Calculated properties

According to hybrid DFT (HSE06), the Schottky reaction creating one anion and one cation vacancy in rock-salt lithium hydride has a formation energy for well-separated, fully charged defects of 1.90 eV.

At the DFT-PBEsol level, Hf2WAl3 (space group R-3m) (-1.5% uniaxial strain along [0001]) shows a lowest optical phonon frequency at Γ (imaginary shown as negative) of 96.66 cm^-1.

At the DFT (r2SCAN) level, Cu8Ru (space group I4/mmm) shows a c33 of 204.2 GPa, a c44 of 89.92 GPa, a Poisson's ratio (Voigt–Reuss–Hill average) of 0.368, a longitudinal sound velocity vl (polycrystalline) of 5.054 km/s, a polycrystalline transverse sound velocity of 2.307 km/s and a θD from elastic constants of 340.4 K.

According to r²SCAN+SOC, PdSnSe3 (space group C2/m) (remark: The undoped crystal's own electrons and holes change the coefficient by 10 μV/K or more up to 10¹⁹ per cm³ at 900 K, and the second set's often at heavier doping and lower temperature too. Those values hang on the gap, and on giving electrons and holes the same relaxation time. r2SCAN usually makes a gap too narrow) has a σ/τ (undoped, 600 K) of 0.0019 ×10¹⁸ per Ω m s and a σ/τ (undoped, 900 K) of 0.047 ×10¹⁸ per Ω m s.

According to r²SCAN+rVV10, Sr3Ce2UAs6 (space group C2/m) has a Sr 4d partial density of states at the Fermi level per eV per Sr atom of 0.015, a Ce 5d partial density of states at the Fermi level per eV per Ce atom of 0.012, a Ce 4f partial density of states at the Fermi level per eV per Ce atom of 5.32, a U 6d partial density of states at the Fermi level per eV per U atom of 0.008, a U 5f partial density of states at the Fermi level per eV per U atom of 0.040 and an As 4s partial density of states at the Fermi level per eV per As atom of 0.00.

According to DFT (r2SCAN), GaPSeS3 (space group P1) (at 300 K) has a lattice thermal conductivity along the a axis of 4.8 W/(m K), a κL along b of 5.0 W/(m K) and a κL,c of 5.8 W/(m K).

At the DFT (r2SCAN) level, Ca55Al45 glass (remark: a learned potential made the glass; this method failed its lab check) shows a κ_total(600 K) of 6.36 W/(m K).

According to hybrid DFT (HSE06), Ag2HgSiSe4 (space group I-4) has a theoretical energy band gap of 1.30 eV.

At the DFT (r2SCAN) level, X2-Sc2SiO5 (space group C2/c) shows a Sc a-axis RMS displacement at 298 K of 0.066 Å, an rms displacement u_rms of Sc along [010] at T = 298 K of 0.073 Å, a u_rms of Sc along c at 298 K of 0.068 Å, a Si a-axis RMS displacement at 298 K of 0.061 Å, an rms displacement u_rms of Si along [010] at T = 298 K of 0.059 Å and a u_rms of Si along c at 298 K of 0.065 Å.

According to DFT (r2SCAN), paracelsian-type SrGa2Si2O8 (at 600 K) has a third-order force as a percentage of the second-order force for classical thermal displacements of 20, a % of heat-carrying phonon scattering from 4ph processes of 17 and a coherence contribution to lattice thermal conductivity in percent of 30.

According to hybrid DFT (HSE06), S vacancy in Ag2HgGeTeS3 (space group Cm) (site 4b at 0.35 0.28 0.23) (remark: further charges may be stable) has a transition level (2+/0) above Ev of 0.20 eV and a transition level (2+/0) below Ec of 0.60 eV.

At the DFT (r2SCAN) level, Yb(SeO3)Cl (space group Pnma) shows a modulus of the Yb atomic spin moment with SO coupling of 0.85 Bohr magnetons.

At the r²SCAN+rVV10 level, K3Ce3InSe8 (space group R-3m) shows a magnetic moment per atom of 0.13 Bohr magnetons per atom.

At the DFT (r2SCAN) level, PuPd (space group Pnma) shows a magnetic moment per atom of 2.78 Bohr magnetons per atom.

According to PBE0, the Ga_Si–C_O pair in alpha-quartz silica (remark: C_O–Ga_Si can rearrange into a lower defect) has an acceptor level (0/1-) above Ev of 4.59 eV and a double acceptor level (1-/2-) above Ev of 6.35 eV.

According to DFT (r2SCAN), Pd4AlSb (space group Pnma) has a density of states at the Fermi energy of 0.20 per eV per atom.

At the DFT (r2SCAN) level, AgNb14O36 (space group Immm) shows an Ag 4d partial density of states at the Fermi level per eV per Ag atom of 0.12, a Nb 4d partial density of states at the Fermi level per eV per Nb atom of 0.007 and an O 2p partial density of states at the Fermi level per eV per O atom of 0.091.

At the DFT (r2SCAN) level, La3Ir4Si4 (space group Immm) shows an average Bader volume per La atom of 20.2 Å^3, an average Bader volume per Ir atom of 23.9 Å^3 and an average Bader volume per Si atom of 14.8 Å^3.

At the PET-OMAD-S (machine-learned potential) level, Ba3PtN (space group Pm-3m) shows a mean atomic volume of 30.1 Å³ per atom.

According to hybrid DFT (HSE06), K10O3I4 (space group I4/mmm) has a theoretical lowest direct bandgap of 2.43 eV, a theoretical Eg^SOC of 2.41 eV and a theoretical Eg^dir (with SOC) of 2.41 eV.

According to hybrid DFT (HSE06), the V_Te–Cl_Te pair in cadmium telluride has a binding energy of the complex (isolated defects minus complex) for Cl_Te[1+] + V_Te[2+] -> (Cl_Te-V_Te)[3+] of -0.51 eV.

According to DFT (r2SCAN), Li2AsHS4 (space group Pmn21) has a ΔHf of -0.63 eV/atom.

According to hybrid DFT (HSE06), a Ni_B center in hexagonal boron nitride has a ZPL position for electron capture by a center of charge 0 of 3.06 eV, a relaxation energy E_rel (electron capture, initial charge 0) of 0.41 eV, a ⟨ħω⟩ (e⁻ capture, initial q = 0) of 127 meV, a classical NMP barrier (e⁻ capture, initial charge state 0) of 4.31 eV, a peak emission energy Eem for electron capture at charge 0 (if radiative) of 2.66 eV and a PL FWHM (300 K, electron capture, initial charge 0) of 0.54 eV.

According to optB86b-vdW, SrMg3Ga (space group Cmcm) (remark: doubtful: it includes the strain energy of another functional's geometry) has an energy relative to the composition-weighted average of SrGa4 and SrMg4 in their I4/mmm forms of -66.13 meV per atom.

At the DFT (r2SCAN) level, Ba2CoIrGa6 (space group R-3m) shows an unscreened Drude plasma energy of 1.79 eV, a lowest principal unscreened plasma frequency of 1.54 eV, a ħω of the lowest plasmon of 12.30 eV, a total solar absorptance of an opaque surface of 49 %, a daylight transmission at 10 nm thickness of 23 % and a hyperbolic bandwidth of 0.00 eV.

At the DFT (r2SCAN) level, Ca4NiCu (space group C2/c) shows a density of states at the Fermi energy of 0.57 per eV per atom.

At the r²SCAN+rVV10 with HSE06 band edges level, Eu on Sn's site in 4H-SnS2 (space group P63mc) (in the growth that favours it most) shows a defect formation energy with EF halfway between the VBM and CBM of 2.15 eV.

At the SCAN level, zirconium monogermanide (space group P63/mmc) shows a DOS within ~0.2 eV of EF of 0.332 states/eV per atom, a ⟨vF⟩ of 4.990 10⁵ m/s and a ΔE relative to Fm-3m of 185.3 meV per atom.

At the r²SCAN shifted to the HSE06 gap level, Ce3CuSnS7 (space group P63) shows an energy at which direct absorption first reaches 1 per micrometre of 2.81 eV, a theoretical onset–gap separation (E_onset − E_gap) of 0.04 eV, an energy at which direct absorption first reaches 10 per micrometre of 4.06 eV, an α at 589 nm (direct transitions only) of 0.00 per μm and an ideal solar cell efficiency η (thickness L = 0.5 μm, direct absorption) of 5.7 %.

At the r²SCAN+U level, MoOF (space group Pmn21) shows an energy gain ΔE of the lowest spin order identified, collinear or noncollinear, vs. the candidate's own order of 0.0 meV per magnetic atom, an energy lowering due to spin noncollinearity with the structure frozen of 0.0 meV per magnetic atom, a stabilisation energy of non-collinear magnetic order with respect to the lowest-energy collinear order of 0.0 meV per magnetic atom, an energy lowering from the most stable planar or collinear to a non-coplanar spin structure of 0.0 meV per magnetic atom, an energy of the FM state above the lowest magnetic order (collinear or noncollinear) of 37 meV per magnetic atom and a magnetisation with non-collinear order allowed of 0.00 T.

At the DFT-PBEsol level, Rb2PbZnF6 (space group Fm-3m) (at 2.5 GPa) shows a lowest optical phonon frequency at Γ (imaginary shown as negative) of -72.34 cm^-1, a direction-averaged optical dielectric constant of 2.755, an orientationally averaged refractive index in the long-wavelength limit of 1.660 and an optical anisotropy Δn (ne − no) of 0.000.

At the hybrid DFT (HSE06) level, MgTi2N (space group C2/m) (remark: doubtful: it includes the strain energy of another functional's geometry) shows a ΔHf of -0.99 eV/atom.